Computed values

| Compound | Symmetry | Theory | Result |
|---|---|---|---|
| HfMgO4Zn | No. 74 | r2SCAN meta-GGA | isochoric heat capacity (50 K) 18.9 J/(mol K); isochoric heat capacity (100 K) 50.4 J/(mol K); isochoric heat capacity (200 K) 105.0 J/(mol K); isochoric heat capacity (298 K) 134.4 J/(mol K); isochoric heat capacity (600 K) 162.4 J/(mol K); isochoric heat capacity (1000 K) 170.1 J/(mol K) |
| hafnium germanate (HfGeO4) | No. 141 | r²SCAN, quasi-harmonic to first order, at constant pressure, with the electrons' part, if any | heat capacity at constant pressure at 300 K by r2SCAN 109.2 J/(mol K) |